Simulation summary

Crystal	Symmetry	Method	Result
C10H20Cl2N2O2Si2	P21/c	r2SCAN+rVV10	magnitude of e²qQ/h at the Cl site 24.1 MHz; highest-frequency Cl NQR line 12.1 MHz
Fe2HfZr	P4/mmm	r²SCAN	magnitude of e²qQ/h at the Zr site 7.81 MHz; highest-frequency Zr NQR line 2.34 MHz; EFG tensor eigenvalue Vzz for Fe 0.68 ×10²¹ V/m²; ηQ(Fe) 0.76
Sr2CaNpO6	P21/c	r2SCAN+U	magnitude of e²qQ/h at the Ca site 0.659 MHz; highest-frequency Ca NQR line 0.128 MHz
AgBa2PdSb2	P-6m2	r2SCAN+rVV10	magnitude of e²qQ/h at the Pd site 74.8 MHz; highest-frequency Pd NQR line 22.4 MHz; EFG tensor eigenvalue Vzz for Ag 16.4 ×10²¹ V/m²; ηQ(Ag) 0.00
Mg3InBi	Cmcm	r2SCAN+rVV10	magnitude of e²qQ/h at the Bi site 283 MHz; highest-frequency Bi NQR line 46.7 MHz
Hf2InSb3	P-4m2	r²SCAN	magnitude of e²qQ/h at the In site 310 MHz; highest-frequency In NQR line 51.6 MHz
CaInLa2N	P4/mmm	r2SCAN+rVV10	magnitude of e²qQ/h at the La site 121 MHz; highest-frequency La NQR line 26.0 MHz; EFG tensor eigenvalue Vzz for In 0.97 ×10²¹ V/m²; ηQ(In) 0.00; magnitude of e²qQ/h at the In site 18.1 MHz; highest-frequency In NQR line 3.02 MHz
AlB2-type gadolinium diboride	-	r²SCAN	magnitude of e²qQ/h at the B site 0.468 MHz; highest-frequency B NQR line 0.234 MHz
CdNpO6Rh	P-31c	r²SCAN	magnitude of e²qQ/h at the O site 4.90 MHz; highest-frequency O NQR line 1.32 MHz
C6H20CuNiO16	P-1	r2SCAN+U+rVV10	magnitude of e²qQ/h at the Ni site 8.85 MHz; highest-frequency Ni NQR line 4.58 MHz
La2Co2Al	C2/c	r²SCAN	magnitude of e²qQ/h at the Co site 7.99 MHz; highest-frequency Co NQR line 1.61 MHz; EFG tensor eigenvalue Vzz for Al -1.72 ×10²¹ V/m²; ηQ(Al) 0.22; magnitude of e²qQ/h at the Al site 6.08 MHz; highest-frequency Al NQR line 1.81 MHz
As2Ni4Tm	P4_2/mnm	r²SCAN	magnitude of e²qQ/h at the As site 46.8 MHz; highest-frequency As NQR line 25.1 MHz